Computed values

hexagonal Hf (0001)/cubic TaC (100) by r²SCAN+rVV10 => work per unit area to separate the interface into two free surfaces 3.68 J/m2, closest atomic contact across the interface 2.25 angstrom, Φ(Hf) − Φ(TaC) 0.999 eV
trigonal TlCuTcBr6 (space group P312, no. 149) by r²SCAN+rVV10 => effective mass of electrons 4.10 mₑ
K2Na4Be2O5 (space group P42/mnm), interstitial O by r²SCAN with HSE06 band edges (remark: further charges may be stable) => (2-/0) thermodynamic transition level above the valence band edge 2.53 eV, (2-/0) thermodynamic transition level below the conduction band edge 1.62 eV
1H-CaAlSi by DFT (r2SCAN) => ħω_p 4.3 eV, root-mean-square Fermi velocity 0.71 ×10⁶ m/s, logarithmic average phonon frequency ω_log 11 meV, λ-weighted rms phonon frequency √⟨ω²⟩ 16 meV, λ⟨(ħω)²⟩ 230 meV², λ-weighted median phonon energy 8.4 meV
monoclinic Ag2MnCO2F6 (space group C2/m, no. 12) by DFT (r2SCAN) (remark: the magnetic order is undecided) => magnetic moment per atom 0.25 Bohr magnetons per atom
RbY5Se8 (space group C2/m) by r²SCAN+rVV10 => convex hull distance ΔE_hull 19 meV per atom, cohesive energy Ec 5.29 eV/atom, density 4.61 g/cm3
orthorhombic TaWAl (space group Fmm2, no. 42) by r²SCAN+SOC => electronic density of states near the Fermi level (within about 0.2 eV) 0.382 states/eV per atom
rhombohedral Pd7P3 (space group R-3, no. 148) by DFT (r2SCAN) => ε2^inter(3 eV) 9.7, ε2^inter(5 eV) 7.8
orthorhombic BaCu4Si2 (space group Cmmm, no. 65) by DFT (r2SCAN) => computed band-gap energy 0.00 eV
cubic tin ditelluride (space group Pa-3, no. 205) by SG4 => c11 19.30 GPa, c12 38.39 GPa, c44 0.60 GPa
tetragonal antiperovskite Li2HOCl by HSE06+D3(BJ) => computed widest gap in the density of states around EF 7.080 eV, computed HOMO-LUMO energy gap ΔEHL 7.080 eV
rhombohedral CdGaSbS (space group R3m, no. 160) by r²SCAN+rVV10 => K0 58 GPa
hexagonal Mn2B5 (space group P63/mmc, no. 194) by DFT (r2SCAN) => cell volume per atom 7.4 Å3/atom
Mg7Zn8In5N5S15 (space group Pmc21) by an estimate of the branch point (r²SCAN) => charge neutrality level (CNL) measured from the top of the valence band 1.65 eV
monoclinic IrO(PO4) (space group C2/c, no. 15) by DFT (r2SCAN) => density 6.01 g/cm3
AgCuZnGeTe4 (space group I-4) by r²SCAN+rVV10 => electronic density of states at the Fermi level N(EF) 0.039 per eV per atom
Ba3Sn2 (space group P43212) by DFT (r2SCAN) => powder d_eff 0.00 pm/V, maximum SHG coefficient d for parallel pump and harmonic polarizations 0.00 pm/V
orthorhombic Cs4Cu2BiAs (space group Amm2, no. 38) by hybrid DFT (HSE06) => computed lowest direct bandgap 1.61 eV, computed band-gap energy (incl. SOC) 1.43 eV, computed minimum vertical band gap in the presence of SOC 1.51 eV
ZrSn2 (space group I4/mcm) by PET-MAD-S 1.6 (machine-learned potential) (remark: doubtful) => frequency of the lowest Γ-point optical mode (negative values denote imaginary frequencies) 102.7 1/cm
V2GaC MAX phase, S at infinite dilution by DFT (r2SCAN) (remark: it replaces Ga) => ΔH_soln (at solute saturation) 1.92 eV, change in volume on solute incorporation -2.9 Å³ per solute atom
cubic Mg3ZnO4 (space group P-43m, no. 215) by DFT (r2SCAN) => EFG asymmetry parameter η at the O site 0.00, modulus of the oxygen nuclear quadrupole coupling e²Qq/h 2.28 MHz, highest O NQR frequency 0.685 MHz
orthorhombic Mg2InPN4 (space group Pmn21, no. 31), at T = 600 K by DFT (r2SCAN) => third- to second-order force ratio F3/F2 in percent at classical thermal displacements 19, four-phonon percentage of the total scattering rate of heat-carrying phonons 5, coherences' conductivity κC as a percentage of total lattice thermal conductivity 3
SrCu2GaS4 (space group I-42m) by DFT (r2SCAN) => shear modulus G 28.8 GPa, Young's modulus 75.5 GPa, lateral contraction ratio ν 0.31, density 4.33 g/cm3, bulk modulus B 61.3 GPa, AU 0.39
monoclinic Sr2Pd3O8 (space group C2/m, no. 12) by hybrid DFT (HSE06) => electronic dielectric constant 5.48, index of refraction (n) 2.34, optical anisotropy Δn 0.620, electronic zero-frequency reflectivity R(0) 0.161, αel 25.6 Å³ per formula unit